At the PBEsol level, hexagonal ordered Cu5Al0.5In0.5 (space group P-62m) (-2% biaxial strain in the (0001) plane) shows a mean density of states in a window of roughly ±0.4 eV centred on E_F of 0.278 states/eV per atom, an energy difference ΔE with respect to the unstrained lattice of 10.00 meV per atom and a direction-averaged in-plane stress σ_ip (positive for tension) of -6.820 GPa.
At the r2SCAN level, tetragonal PdSb2O6 (space group P42/mnm) shows a shortest Sb–O distance of 1.99 Å and a shortest Pd–O distance of 2.14 Å.
According to r²SCAN+U, a configurationally random alloy of Mn0.75Mg0.25V2O4 (space group I41/a) has a heat of mixing of 2.0 meV per atom, a regular-solution interaction parameter of 0.076 eV per shared site, a mass density of 4.60 g cm⁻³ and an excess volume over the linear Vegard interpolation between end members of 0.1 %.
At the r2SCAN level, tetragonal Li6Cd5SnSb4 (310) (space group I-4) shows a surface formation energy of 0.5 J/m².
At the r²SCAN+D3(BJ) level, orthorhombic monochlorogermane (space group Cmc21) (+1% biaxial strain in the (001) plane) shows an electron band mass of 0.57 m₀.
According to r2SCAN, orthorhombic NbV3W2 (space group Cmmm) has a volume of 15 Å³/atom.
At the r2SCAN level, orthorhombic Zr2RhSi (space group Pmc21) shows a number of 4d electrons per zirconium atom in filled states of 3.0, a Zr 4d-band center vs. E_F (occupied states) of -2.35 eV, a number of 4d electrons per rhodium atom in filled states of 8.3, a Rh 4d-band center vs. E_F (occupied states) of -3.22 eV, a number of 3p electrons per silicon atom in filled states of 3.1 and a Si 3p-band center vs. E_F (occupied states) of -3.13 eV.
According to r²SCAN+rVV10, trigonal (NH4)2ReF6 (space group P-3m1) has an enthalpy of formation of -1.4 eV atom⁻¹.
At the r²SCAN+rVV10 level, orthorhombic Rh3CuAl4 (space group Pmmm) shows a mean density of states in a window of roughly ±0.4 eV centred on E_F of 0.344 states/eV per atom.
According to HSE06, orthorhombic InGaNAs (space group Pmm2) has a mean density of states in a window of roughly ±0.4 eV centred on E_F of 0.039 states/eV per atom.
At the r2SCAN level, tetragonal HfCoRh2 (space group P4/mmm) shows a CIELAB lightness L* of 77, a CIELAB red-green coordinate a* of -1, a CIELAB yellow-blue coordinate b* of -5 and a C*_ab of 5.
According to r²SCAN+rVV10, tetragonal HgBiSb (space group I4mm) has an unscreened Drude plasma energy of 7.90 eV, a minimum Drude plasma frequency over polarization directions of 5.04 eV, a lowest plasmon energy ħω_pl of 12.67 eV, a plasmonic quality factor −ε_1/ε_2 at 633 nm of 0.66, a solar absorptance α_s (opaque) of 20 % and a daylight transmittance of a 10 nm film of 18 %.
At the r2SCAN level, tetragonal La3InGa2 (space group P4/mmm) shows an electrical resistivity along the a axis at 300 K of 43 micro-ohm cm and a ρ_c(300 K) of 59 micro-ohm cm.
At the r²SCAN+rVV10 level, monoclinic C12H12CuN12 (space group C2/c) shows a G of 7.1 GPa, a Young's modulus of 18.7 GPa, a Poisson coefficient of 0.32, a mass density of 1.82 g cm⁻³, a bulk modulus of 15.9 GPa and a universal anisotropy index A^U of 1.1.
At the r2SCAN level, monoclinic YZr5P6 (space group C2/m) shows a calculated energy gap of 0.0 eV.
According to r2SCAN, rhombohedral YScMg2Au4 (space group R-3m) has a plasma frequency of 5.73 eV, a root-mean-square Fermi velocity of 7.27 ×10⁵ m/s, a resistivity–mean free path product (ρλ) of 11.6 ×10⁻¹⁶ Ω m², a minimum plasma frequency of 5.46 eV, a ħω_p (max) of 5.87 eV and a best-axis ρλ of 11.0 ×10⁻¹⁶ Ω m².